[r²SCAN] K₄O₄Rh (No. 12): site-averaged Rh spin moment (incl. induced contributions) = 3 Bohr magnetons
[OFR2] V3Mn2Ru (P4/mmm): net spin moment = 0.0 μ_B/atom
[r²SCAN] F₆IrSr (No. 2): elastic modulus c45 = 5.3 GPa, elastic modulus c46 = 4.2 GPa, elastic modulus c56 = 10.0 GPa
[HSE] Bi1.25Sb0.75S3 (Pnma), random alloy: calculated band gap including spin-orbit coupling = 1.57 eV, calculated minimum direct energy gap = 2.03 eV, calculated band-gap bowing = 0.32 eV, band gap bowing with SOC = 0.54 eV
[r²SCAN] Sc₃Sn₂Y₂ (No. 12): E_form = -0.6 eV per atom
[r²SCAN] LaMg₂Sn (No. 123): La-5d N(EF) per eV per La atom = 0.87, La-4f N(EF) per eV per La atom = 0.079, Sn-5s N(EF) per eV per Sn atom = 0.014, Sn-5p N(EF) per eV per Sn atom = 0.22
[r²SCAN] LaSb5O12 (R-3m), (10-14) surface, ending in half a plane of Sb over SbO: surface energy per unit area = 1.1 J/m2
[r²SCAN] BaNiRhSb₂ (No. 119): mean Bader atomic volume of barium = 26.9 Å3, mean Bader atomic volume of nickel = 16.2 Å3, mean Bader atomic volume of rhodium = 21.8 Å3, mean Bader atomic volume of antimony = 27.8 Å3
[r2SCAN+U] MnO₁₂P₄ (No. 15): EFG tensor eigenvalue Vzz for Mn = 2.67 ×10²¹ V/m², manganese electric field gradient (EFG) asymmetry parameter = 0.11, modulus of the manganese nuclear quadrupole coupling e²Qq/h = 21.3 MHz, highest NQR transition frequency for Mn = 6.37 MHz
[r²SCAN] CsK2Cl3 (Immm), (010) surface, 6.6 Å film: E_vac − E_CBM = 0.7 eV
[r²SCAN] Ca₂O₆ScTa (No. 11), at a temperature of 600 K: median heat-carrier MFP = 8.6 nm, thermal-conductivity-weighted median phonon group velocity = 3.2 km/s, median phonon scattering time for heat-carrying modes = 2.7 ps
[LDA] Cd₂Si (No. 225): lowest optical phonon frequency at Γ (imaginary shown as negative) = 105.7 1/cm
[GGA-PBEsol] CSnZr₂ MAX phase: volume per atom = 18 Å³/atom
[HSE06 + SOC] N₂Sr₂Zn (No. 139): equilibrium electron-hole pair density of the undoped crystal at 900 K = 4.8e+15 cm⁻³
[r²SCAN] Ba₄O₁₂PdRe₂ (No. 12): distance to the convex hull = 0.0 meV/atom, cohesive energy (E_coh) = 5.59 eV per atom, mass per unit volume = 7.38 g cm⁻³, formation energy with SOC = -2.355 eV per atom
[SOGGA] AlBa₂Ni (No. 160): volume per atom = 34 Å³/atom
[HSE06 with spin-orbit coupling where it matters, at 300 K] HNZr (No. 189): hole density-of-states effective mass (HSE06) = 0.63 m0
[r2SCAN+U] CsFeO₆Ti₂ (No. 15): conduction-band effective mass = 3.30 m0
[r2SCAN+rVV10] glassy 69.3ZnO·22.2In₂O₃·8.5Al₂O₃ (remark: a learned potential made the glass; this method failed its lab check; its conductivities tend to be low): vibrational thermal conductivity at 100 K in the Allen–Feldman model = 0.430 W/m·K, vibrational thermal conductivity at 150 K in the Allen–Feldman model = 0.557 W/m·K, vibrational thermal conductivity at 200 K in the Allen–Feldman model = 0.643 W/m·K, vibrational thermal conductivity at 250 K in the Allen–Feldman model = 0.702 W/m·K, vibrational thermal conductivity at 400 K in the Allen–Feldman model = 0.790 W/m·K, vibrational thermal conductivity at 500 K in the Allen–Feldman model = 0.816 W/m·K
[r2SCAN + SOC] CrGeMoO₆ (No. 102): Cr orbital magnetic moment (spin quantization axis along c) = -0.028 Bohr magnetons, Mo orbital magnetic moment (spin quantization axis along c) = -0.042 Bohr magnetons, orbital moment per Cr atom (M ∥ a) = -0.026 Bohr magnetons, orbital moment per Mo atom (M ∥ a) = -0.032 Bohr magnetons
[r²SCAN] CrSn₂ (No. 70): real relative permittivity (n² − k²) at 633 nm = -4.9, ε2 at 633 nm = 28
[HSE] BaO₅PtY₂ (No. 127), (1 0 1)-oriented surface, outermost layer Y, subsurface O, from the bulk band edges: surface ionization potential (IP) = 4.9 eV
[r²SCAN] MgO₃Si (No. 61), at a temperature of 600 K: third- to second-order force ratio F3/F2 in percent at classical thermal displacements = 18, percent of heat-carrying phonon scattering due to four-phonon processes = 14, 100 × κC/(κP + κC) = 33
[HSE] C₁₈H₃₂N₈O₂ (No. 2): calculated bandgap = 3.6 eV